DFT results

formula	symmetry	system	method	remark	result
AsSbSnZn	R3m	-	r2SCAN+rVV10	-	vibrational entropy (50 K) 27.2 J/(mol K); vibrational entropy (100 K) 65.6 J/(mol K); vibrational entropy (200 K) 122.4 J/(mol K); vibrational entropy (298 K) 159.6 J/(mol K); vibrational entropy (600 K) 228.0 J/(mol K); vibrational entropy (1000 K) 278.4 J/(mol K)
FeB-type titanium monosilicide (TiSi)	-	[010]–[001] shear strain: +3%	PBEsol+DMFT	-	electronic heat capacity coefficient γ 1.336 mJ/(mol K²)
AgCoIrNi	Pmm2	fixed CoNiAgCu cell	PBEsol+DMFT	-	electronic heat capacity coefficient γ 48.56 mJ/(mol K²)
CaFeIrSi2	I-4m2	-	DFT (r2SCAN)	-	energy above hull 23 meV/atom; cohesive energy 5.32 eV/atom; states at Fermi level 0.38 per eV per atom; unenhanced Sommerfeld coefficient 4.50 mJ/(mol K²); density 7.04 g/cm³; formation energy with spin-orbit coupling -0.674 eV/atom
CaMgSn$_5$	Cmmm	-	DFT (r2SCAN)	-	energy above hull 160 meV/atom; cohesive energy 3.00 eV/atom; states at Fermi level 0.45 per eV per atom; unenhanced Sommerfeld coefficient 7.42 mJ/(mol K²); density 5.60 g/cm³; formation energy with spin-orbit coupling -0.129 eV/atom
ordered LaPd$_2$In$_{0.5}$Al$_{1.5}$	P-4m2	-	DFT (r2SCAN)	-	energy above hull 43 meV/atom; cohesive energy 4.60 eV/atom; states at Fermi level 0.67 per eV per atom; unenhanced Sommerfeld coefficient 7.85 mJ/(mol K²); density 7.29 g/cm³
RbOH (rubidium hydroxide)	Cmc2$_1$	-	DFT (r2SCAN)	-	vibrational entropy (50 K) 12.9 J/(mol K); vibrational entropy (100 K) 33.6 J/(mol K); vibrational entropy (200 K) 63.3 J/(mol K); vibrational entropy (298 K) 83.4 J/(mol K); vibrational entropy (600 K) 123.6 J/(mol K); vibrational entropy (1000 K) 156.3 J/(mol K)
CuO$_6$PtTe	C2/c	-	DFT (r2SCAN)	-	isochoric heat capacity (50 K) 23.4 J/(mol K); isochoric heat capacity (100 K) 62.1 J/(mol K); isochoric heat capacity (200 K) 124.2 J/(mol K); isochoric heat capacity (298 K) 163.8 J/(mol K); isochoric heat capacity (600 K) 205.2 J/(mol K); isochoric heat capacity (1000 K) 216.9 J/(mol K)
CNbSiZr	P-6m2	fixed ZrNbAlC cell	PBEsol+DMFT	-	electronic heat capacity coefficient γ 4.544 mJ/(mol K²)
Y$_2$Zr$_2$O$_7$ (yttrium zirconate)	C2/m	-	DFT (r2SCAN)	-	vibrational entropy (50 K) 18 J/(mol K); vibrational entropy (100 K) 63 J/(mol K); vibrational entropy (200 K) 157 J/(mol K); vibrational entropy (298 K) 235 J/(mol K); vibrational entropy (600 K) 403 J/(mol K); vibrational entropy (1000 K) 536 J/(mol K)
BiLaSn$_2$	P4/mmm	-	r2SCAN+rVV10	-	energy above hull 58 meV/atom; cohesive energy 4.02 eV/atom; states at Fermi level 0.58 per eV per atom; unenhanced Sommerfeld coefficient 5.52 mJ/(mol K²); density 8.51 g/cm³; formation energy with spin-orbit coupling -0.595 eV/atom
amorphous 31.9Ta$_2$O$_5$·51.9ZrO$_2$·16.3La$_2$O$_3$	-	-	r2SCAN+rVV10	a learned potential made the glass	vibrational entropy at 300 K 2.51 k_B per atom; zero-point energy 66.9 meV/atom